First-principles data

We ran r2SCAN+rVV10 with HSE06 band edges on the point defect N_O in romarchite (SnO) (at the chemical potential limit most favorable to the defect) and found that its E_f(q = 0, E_F = E_VBM) is 1.29 eV and its E_f(q = -1, E_F = E_VBM) is 1.41 eV.
We ran r²SCAN on μ-phase Ni7Ta6 (remark: with spin-orbit coupling) and found that its E_hull (compound itself excluded from the hull) is 43 meV atom⁻¹.
When In2ScBN4 in #160 is calculated with r²SCAN, the directional harmonic mean hole mass ⟨1/m_h*⟩⁻¹ is 0.512 m_0.
When a-HfLaAlOx (Hf:La:Al = 48:38:14) is calculated with r²SCAN (remark: a learned potential made the glass), the zero-frequency dielectric constant is 20.503.